DFT results

formula, space group, theory, result
huntite-type yttrium gallium borate, -, r2SCAN, rms vibrational amplitude of yttrium along a single axis at T = 298 K 0.078 Å; rms vibrational amplitude of gallium along a single axis at T = 298 K 0.063 Å; rms vibrational amplitude of boron along a single axis at T = 298 K 0.069 Å; rms vibrational amplitude of oxygen along a single axis at T = 298 K 0.083 Å
Ba2GdCl7, P21/c, r2SCAN+rVV10, rms vibrational amplitude of barium along a single axis at T = 298 K 0.121 Å; rms vibrational amplitude of gadolinium along a single axis at T = 298 K 0.104 Å; rms vibrational amplitude of chlorine along a single axis at T = 298 K 0.142 Å
CdGaSbSe, R3m, r2SCAN+rVV10, rms vibrational amplitude of cadmium along a single axis at T = 298 K 0.137 Å; rms vibrational amplitude of gallium along a single axis at T = 298 K 0.113 Å; rms vibrational amplitude of antimony along a single axis at T = 298 K 0.105 Å; rms vibrational amplitude of selenium along a single axis at T = 298 K 0.116 Å
MnAl2TiO6, R3, r2SCAN+U, rms vibrational amplitude of manganese along a single axis at T = 298 K 0.071 Å; rms vibrational amplitude of aluminum along a single axis at T = 298 K 0.061 Å; rms vibrational amplitude of titanium along a single axis at T = 298 K 0.058 Å; rms vibrational amplitude of oxygen along a single axis at T = 298 K 0.066 Å
YNiIn2, Cmcm, r2SCAN, rms vibrational amplitude of yttrium along a single axis at T = 298 K 0.088 Å; rms vibrational amplitude of nickel along a single axis at T = 298 K 0.090 Å; rms vibrational amplitude of indium along a single axis at T = 298 K 0.085 Å
Li(O2)4, R-3m, r2SCAN, rms vibrational amplitude of lithium along a single axis at T = 298 K 0.171 Å; rms vibrational amplitude of oxygen along a single axis at T = 298 K 0.180 Å
ordered K3OI0.5Br0.5, P4/mmm, r2SCAN+rVV10, rms vibrational amplitude of potassium along a single axis at T = 298 K 0.183 Å; rms vibrational amplitude of oxygen along a single axis at T = 298 K 0.116 Å; rms vibrational amplitude of iodine along a single axis at T = 298 K 0.147 Å; rms vibrational amplitude of bromine along a single axis at T = 298 K 0.179 Å
SrLa2Se4, I-42d, r2SCAN+rVV10, rms vibrational amplitude of strontium along a single axis at T = 298 K 0.096 Å; rms vibrational amplitude of lanthanum along a single axis at T = 298 K 0.088 Å; rms vibrational amplitude of selenium along a single axis at T = 298 K 0.092 Å
KCa12Si4O18(SO4)2F, R-3m, r2SCAN, rms vibrational amplitude of potassium along a single axis at T = 298 K 0.153 Å; rms vibrational amplitude of calcium along a single axis at T = 298 K 0.081 Å; rms vibrational amplitude of silicon along a single axis at T = 298 K 0.067 Å; rms vibrational amplitude of sulfur along a single axis at T = 298 K 0.080 Å; rms vibrational amplitude of oxygen along a single axis at T = 298 K 0.098 Å; rms vibrational amplitude of fluorine along a single axis at T = 298 K 0.076 Å
AgMo3O6(PO4)2, P21/m, r2SCAN+U, rms vibrational amplitude of silver along a single axis at T = 298 K 0.146 Å; rms vibrational amplitude of molybdenum along a single axis at T = 298 K 0.081 Å; rms vibrational amplitude of phosphorus along a single axis at T = 298 K 0.077 Å; rms vibrational amplitude of oxygen along a single axis at T = 298 K 0.115 Å
BaSi2-type barium digermanide, -, r2SCAN, rms vibrational amplitude of barium along a single axis at T = 298 K 0.118 Å; rms vibrational amplitude of germanium along a single axis at T = 298 K 0.123 Å
ZnNiAlO4, C2/c, r2SCAN+U, rms vibrational amplitude of zinc along a single axis at T = 298 K 0.067 Å; rms vibrational amplitude of nickel along a single axis at T = 298 K 0.054 Å; rms vibrational amplitude of aluminum along a single axis at T = 298 K 0.061 Å; rms vibrational amplitude of oxygen along a single axis at T = 298 K 0.066 Å
Ruddlesden–Popper NaPrTiO4, -, r2SCAN, rms vibrational amplitude of sodium along a single axis at T = 298 K 0.145 Å; rms vibrational amplitude of praseodymium along a single axis at T = 298 K 0.071 Å; rms vibrational amplitude of titanium along a single axis at T = 298 K 0.066 Å; rms vibrational amplitude of oxygen along a single axis at T = 298 K 0.099 Å
Ca10(AsO4)6Se, P-3, r2SCAN, rms vibrational amplitude of calcium along a single axis at T = 298 K 0.097 Å; rms vibrational amplitude of arsenic along a single axis at T = 298 K 0.078 Å; rms vibrational amplitude of oxygen along a single axis at T = 298 K 0.116 Å; rms vibrational amplitude of selenium along a single axis at T = 298 K 0.105 Å
Ba4Ir3TaO12, R-3m, r2SCAN, rms vibrational amplitude of barium along a single axis at T = 298 K 0.084 Å; rms vibrational amplitude of iridium along a single axis at T = 298 K 0.055 Å; rms vibrational amplitude of tantalum along a single axis at T = 298 K 0.055 Å; rms vibrational amplitude of oxygen along a single axis at T = 298 K 0.086 Å
ilmenite-type lithium metaarsenate, -, r2SCAN, rms vibrational amplitude of lithium along a single axis at T = 298 K 0.116 Å; rms vibrational amplitude of arsenic along a single axis at T = 298 K 0.062 Å; rms vibrational amplitude of oxygen along a single axis at T = 298 K 0.074 Å